Simulation summary

compound, symmetry, case, theory, result
β-gallium sesquioxide, C2/m, point defect Cu(Ga), the study of a defect in HSE06 (with r2SCAN's lattice and size correction), acceptor transition level of the defect above the valence band maximum (HSE06) 2.05 eV; deepest defect level from the nearest band edge (HSE06) 2.05 eV
PbMg(BO3)2, R-3, point defect F(O), the study of a defect in HSE06 (on r2SCAN's structures), acceptor transition level of the defect above the valence band maximum (HSE06) 2.83 eV; deepest defect level from the nearest band edge (HSE06) 0.93 eV; HSE06 dopant donor ionization energy EC − ED 0.93 eV
Rb2(SeH)I, P21/m, point defect Br(Se), the study of a defect in HSE06 (with r2SCAN+rVV10's lattice and size correction), acceptor transition level of the defect above the valence band maximum (HSE06) 2.32 eV; deepest defect level from the nearest band edge (HSE06) 1.87 eV; HSE06 dopant donor ionization energy EC − ED 1.87 eV